1. SnMnAg2S4 (I-4): r2SCAN meta-GGA valence-band separation Ev1 − Ev2 within the VBM spin channel 0.00 eV
2. Fe4HfGe2 (P42/mnm): DFT (PBEsol) transverse sound velocity vt of the polycrystalline aggregate 2.947 km s⁻¹, Debye characteristic temperature from elastic data 419.4 K
3. MgCr3Fe2O8 (R3m), neutral Fe vacancy (4-fold site), 28-atom cell: HSE06 hybrid DFT (remark: doubtful: the run may have ended in a false, metastable or unconverged electronic or spin state) M_tot per cell 20 μB
4. Ga12FeTb4 (Im-3m): r2SCAN meta-GGA net magnetisation without the 4f contribution 1.94 μB per formula unit, magnetization excluding 4f moments 0.072 T, percentage spin polarisation at EF without 4f moments -35